DFT results

| compound | space group | method | result |
|---|---|---|---|
| TiFe₄Ni₁₅ intermetallic | #123 | r2SCAN | hull distance 14 meV/atom; energy of cohesion 4.84 eV atom⁻¹; electronic density of states at the Fermi level N(E_F) 0.59 per eV per atom; bare linear specific-heat coefficient γ_b 28.0 mJ/(mol K²); theoretical density 8.72 g/cm^3 |
| stoichiometric Pt₈Al₂₁ | - | r2SCAN | volume change on formation from the elements -1.70 %; ΔH_f -2264.9 kJ/mol; energy relative to competing phases -28.4 kJ/mol; Young modulus 183.900 GPa; bulk modulus 145.9 GPa; shear modulus of elasticity 71.3 GPa |